Computed values

Within PBEsol+DMFT, monoclinic H2V2O5 (space group C2/m) (+2.4% biaxial strain in the (001) plane, other dimensions held) is found to have a Sommerfeld parameter γ of 95.94 mJ/(mol K²).

Within PBEsol+DMFT, rhombohedral vanadium cobalt nickel silicide (V3CoNi3Si5) (space group R3m) is found to have a Sommerfeld parameter γ of 23.26 mJ/(mol K²).